Computed values

r2SCAN meta-GGA predicts that Br2 Ge1 Sr3 in C2/m has a unit cell volume (24 atoms) of 829.2 Å³. HSE06 hybrid DFT predicts that Ag1 Cd1 Mg2 Sn4 Sr2 in C222 has a unit cell volume (Z = 2) of 549.2 Å³ and a volume per atom of 27.46 Å³. r2SCAN meta-GGA gives Nb5 W4 in P-3m1 a unit cell volume of 152.4 Å³ and a number of atoms in the cell of 9. r2SCAN meta-GGA gives NiAuSn in I4/mmm a unit-cell volume (Z = 4) of 207.2 Å³. GFN1-xTB (tight binding) gives Al1 In5 N6 in R3 a unit-cell volume (hexagonal axes) of 594.1 Å³ and a number of atoms in the cell of 36. r2SCAN+rVV10 gives C2H12N6O6S2Zn in Fdd2 a conventional cell volume (Z = 8) of 2408 Å³ and a volume per atom of 10.38 Å³. r2SCAN+rVV10 predicts that K1 Se1 Tl1 in Pmn21 has a unit cell volume of 206.9 Å³ and a number of formula units Z of 2. PET-OMAD-S (machine-learned potential) gives VGeSb in I4mm a unit cell volume (6 atoms) of 100.9 Å³. r2SCAN meta-GGA predicts that Cu2 S1 Se1 in I-42d has a conventional cell volume of 297.4 Å³ and a number of formula units Z of 4. revPBE+D3(BJ) predicts that As2 Ga2 In2 P1 Sb1 in Pmm2 has a unit-cell volume of 208.6 Å³ and a number of formula units Z of 1. r2SCAN meta-GGA predicts that BaZnTe2O7 in Ama2 has a volume of the conventional unit cell (44 atoms) of 627.4 Å³. CHGNet 0.3.0 (machine-learned potential) gives L12 ScAl3 in Pm-3m a cell volume (4 atoms) of 69.49 Å³. PET-OMAD-S (machine-learned potential) gives Cu1 Pd2 Sn4 in C2/m a unit cell volume of 285.3 Å³, a number of formula units Z of 2 and a volume per atom of 20.38 Å³. r2SCAN meta-GGA predicts that Bi6 Mn6 Pd1 in P-62m has a volume of the unit cell of 304.8 Å³ and a number of atoms in the cell of 13. r2SCAN meta-GGA gives Al5 Fe1 Ni1 in Amm2 a unit cell volume of 768.3 Å³, a number of formula units Z of 8 and a volume per atom of 13.72 Å³. GGA-PBEsol gives Pb2Zr3O8 in C2/m a unit-cell volume of 406.1 Å³ and a number of formula units Z of 2.